First-principles data

Formula & Symmetry & Theory & Result \\
\hline
BiSc$_{6}$Se$_{2}$S$_{3}$ & C2/m & DFT (r2SCAN) & ρλ figure of merit along the worst transport axis 41.3 ×10⁻¹⁶ Ω m² \\
Sc3Ru3Ga2B & P-62m & DFT (r2SCAN) & ρλ figure of merit along the worst transport axis 24.6 ×10⁻¹⁶ Ω m² \\
Sc$_{3}$CrB$_{7}$ & Cmcm & DFT (r2SCAN) & ρλ figure of merit along the worst transport axis 119 ×10⁻¹⁶ Ω m² \\
Sr$_{2}$PdPtBi$_{4}$ & Amm2 & r2SCAN+rVV10 & ρλ figure of merit along the worst transport axis 57.2 ×10⁻¹⁶ Ω m² \\
Mn$_{2}$CuZn$_{9}$ & P$\bar{1}$ & DFT (r2SCAN) & ρλ figure of merit along the worst transport axis 20.4 ×10⁻¹⁶ Ω m² \\
Sc$_{4}$Rh$_{2}$CuZn & R$\bar{3}$m & DFT (r2SCAN) & ρλ figure of merit along the worst transport axis 10.7 ×10⁻¹⁶ Ω m² \\
ScZrGa$_{4}$ & Imm2 & DFT (r2SCAN) & ρλ figure of merit along the worst transport axis 31.4 ×10⁻¹⁶ Ω m² \\
Cu$_{2}$Ag & I4/mmm & DFT (r2SCAN) & ρλ figure of merit along the worst transport axis 9.01 ×10⁻¹⁶ Ω m² \\
YMg$_{2}$Co & Cmcm & DFT (r2SCAN) & ρλ figure of merit along the worst transport axis 40.7 ×10⁻¹⁶ Ω m² \\
Sc$_{6}$ZnP$_{2}$S$_{3}$ & C2/m & DFT (r2SCAN) & ρλ figure of merit along the worst transport axis 39.3 ×10⁻¹⁶ Ω m² \\
ZrRhPdZn & I-4m2 & DFT (r2SCAN) & ρλ figure of merit along the worst transport axis 41.8 ×10⁻¹⁶ Ω m² \\
Cu$_{2}$AlS$_{3}$ & Cc & DFT (r2SCAN) & ρλ figure of merit along the worst transport axis 33.4 ×10⁻¹⁶ Ω m² \\
Sr$_{6}$MgCu & Amm2 & DFT (r2SCAN) & ρλ figure of merit along the worst transport axis 44.2 ×10⁻¹⁶ Ω m² \\
Ta3Mo3B4 & Amm2 & DFT (r2SCAN) & ρλ figure of merit along the worst transport axis 15.8 ×10⁻¹⁶ Ω m² \\
MgRh$_{6}$In$_{5}$ & Cmmm & DFT (r2SCAN) & ρλ figure of merit along the worst transport axis 23.9 ×10⁻¹⁶ Ω m² \\
Ga$_{13}$Sn$_{3}$ & Amm2 & DFT (r2SCAN) & ρλ figure of merit along the worst transport axis 12.0 ×10⁻¹⁶ Ω m² \\
Ca$_{6}$Ag$_{5}$Al & Immm & DFT (r2SCAN) & ρλ figure of merit along the worst transport axis 19.0 ×10⁻¹⁶ Ω m² \\
LaWON$_{2}$ & P2$_{1}$/c & DFT (r2SCAN) & ρλ figure of merit along the worst transport axis 39.9 ×10⁻¹⁶ Ω m² \\
Y$_{8}$Si$_{3}$PS$_{4}$ & R$\bar{3}$m & DFT (r2SCAN) & ρλ figure of merit along the worst transport axis 42.3 ×10⁻¹⁶ Ω m² \\
Ca$_{4}$Mg$_{3}$Ga & P4/mmm & DFT (r2SCAN) & ρλ figure of merit along the worst transport axis 17.2 ×10⁻¹⁶ Ω m² \\
Pt$_{2}$Te & P6$_{3}$/mmc & DFT (r2SCAN) & ρλ figure of merit along the worst transport axis 12.6 ×10⁻¹⁶ Ω m² \\
Y$_{2}$ZrGa$_{9}$ & P4/mmm & DFT (r2SCAN) & ρλ figure of merit along the worst transport axis 15.4 ×10⁻¹⁶ Ω m² \\
SrNi$_{3}$Ir$_{2}$ & Cmcm & DFT (r2SCAN) & ρλ figure of merit along the worst transport axis 34.5 ×10⁻¹⁶ Ω m²; transport spin polarization P$_{t}$ 32 % \\
Mg$_{3}$Ga$_{6}$Al & Immm & DFT (r2SCAN) & ρλ figure of merit along the worst transport axis 15.8 ×10⁻¹⁶ Ω m² \\
SrRh$_{5}$P$_{3}$ & Cmcm & DFT (r2SCAN) & ρλ figure of merit along the worst transport axis 40.7 ×10⁻¹⁶ Ω m² \\
FePd$_{2}$ & I4/mmm & DFT (r2SCAN) & ρλ figure of merit along the worst transport axis 14.2 ×10⁻¹⁶ Ω m²; transport spin polarization P$_{t}$ 29 % \\
Mn15Co4Ga & P4/mmm & DFT (r2SCAN) & ρλ figure of merit along the worst transport axis 23.7 ×10⁻¹⁶ Ω m²; transport spin polarization P$_{t}$ 33 % \\
SrRh$_{3}$P$_{3}$ & C2/m & DFT (r2SCAN) & ρλ figure of merit along the worst transport axis 46.0 ×10⁻¹⁶ Ω m² \\
Cr$_{3}$GaCN & P$\bar{3}$m1 & DFT (r2SCAN) & ρλ figure of merit along the worst transport axis 125 ×10⁻¹⁶ Ω m² \\
Sr$_{2}$MgPt$_{4}$Si$_{3}$ & P$\bar{4}$m2 & DFT (r2SCAN) & ρλ figure of merit along the worst transport axis 22.1 ×10⁻¹⁶ Ω m² \\
Hf$_{6}$FeCo$_{5}$ & Immm & DFT (r2SCAN) & ρλ figure of merit along the worst transport axis 19.4 ×10⁻¹⁶ Ω m²; transport spin polarization P$_{t}$ 55 % \\
La$_{2}$Pt$_{2}$Ge & Immm & DFT (r2SCAN) & ρλ figure of merit along the worst transport axis 36.7 ×10⁻¹⁶ Ω m² \\